MgHgSe2 [R3m] by r²SCAN -> cell volume (hexagonal axes) 334.4 Å³, number of formula units Z 3
Co4Zr3Ge4 [Immm] by GGA-PBEsol -> cell volume 318.6 Å³, number of atoms in the cell 22, volume per atom 14.48 Å³
Cs2NiCoO4 [C2] by r²SCAN+U -> cell volume 567.4 Å³, number of atoms in the cell 32, volume per atom 17.73 Å³
Ag2KPS4 [I-42m] by GGA-PBEsol -> cell volume (16 atoms) 350.6 Å³
Pt2YCa [Amm2] by PET-MAD-S 1.6 (machine-learned potential) -> cell volume (Z = 2) 179.1 Å³
ε-bismuth(III) oxide [Pccn] by r²SCAN -> cell volume 361.8 Å³, number of formula units Z 4
CuIrWMo [F222] by r²SCAN+SOC -> cell volume (16 atoms) 228.5 Å³
AlThSbO6 [P-31c] by HSE -> cell volume 224.6 Å³, number of atoms in the cell 18
Au5Mo3 [Cmmm] by GGA-PBEsol -> cell volume (Z = 2) 261.2 Å³, volume per atom 16.33 Å³
CuBe [Pm-3m] by revTPSS -> cell volume (2 atoms) 18.90 Å³
SnSSe [P-3m1] by PBE+D3(BJ) -> cell volume (6 atoms) 143.4 Å³, volume per atom 23.91 Å³
Mn3(SCN)2S2 [C2/m] by r²SCAN+rVV10 -> cell volume 411.8 Å³, number of formula units Z 2
Pd7Sc [I4/mmm] by r²SCAN -> cell volume 244.8 Å³, number of atoms in the cell 16, volume per atom 15.30 Å³
Mo2WTaP4 [Pmm2] by PET-MAD-S 1.6 (machine-learned potential) -> cell volume (8 atoms) 118.2 Å³
SnCo2Rh [P4/mmm] by HSEsol -> cell volume 55.68 Å³, number of atoms in the cell 4, volume per atom 13.92 Å³
B3O4F [Pc] by r²SCAN+rVV10 -> cell volume 185.4 Å³, number of formula units Z 2, volume per atom 11.59 Å³
C [R-3m] by r²SCAN+rVV10 -> cell volume (hexagonal axes) 107.9 Å³, number of atoms in the cell 12, volume per atom 8.989 Å³
Ga4PBi3 [P-43m] by LDA -> cell volume (Z = 1) 220.6 Å³, volume per atom 27.58 Å³
thallium hexafluoroantimonate [R-3m] by PET-OMat-S (machine-learned potential) -> cell volume (hexagonal axes) 439.8 Å³, number of formula units Z 3
RuLi2Si [F-43m] by r²SCAN -> cell volume (16 atoms) 193.1 Å³, volume per atom 12.07 Å³
Al2CuCo [P4/mmm] by GGA-PBEsol -> cell volume 48.24 Å³, number of formula units Z 1
NiTe5 [Cmmm] by PET-OMat-S (machine-learned potential) -> cell volume 375.4 Å³, number of formula units Z 2
Pb3As2O8 [C2] by PET-OMAD-S (machine-learned potential) -> cell volume (Z = 2) 398.7 Å³
Ca2SrBa3F6 [C2/m] by r²SCAN -> cell volume 647.5 Å³, number of atoms in the cell 24
silicon-XII by PET-OMat-S (machine-learned potential) -> cell volume (hexagonal axes, 24 atoms) 437.9 Å³, volume per atom 18.25 Å³
CoFeSn2Zr2 [P42_12] by r²SCAN (remark: doubtful) -> cell volume (Z = 2) 221.0 Å³
C4H2S4 [P1] by rev-vdW-DF2 -> cell volume 159.0 Å³, number of atoms in the cell 10, volume per atom 15.90 Å³
BeMgSi2As3P [P1] by GGA-PBEsol -> cell volume 163.7 Å³, number of atoms in the cell 8
sodium peroxide [P-6m2] by AM05 -> cell volume 51.99 Å³, number of atoms in the cell 4
PtMn5 [Pmmm] by SevenNet-l3i5 (machine-learned potential) -> cell volume (Z = 1) 73.97 Å³, volume per atom 12.33 Å³
AlCo3 [Fm-3m] by r²SCAN -> cell volume 181.0 Å³, number of formula units Z 4
Ga6AsBi5 [R3] by PET-OMAD-S (machine-learned potential) -> cell volume (hexagonal axes, 36 atoms) 1078 Å³, volume per atom 29.95 Å³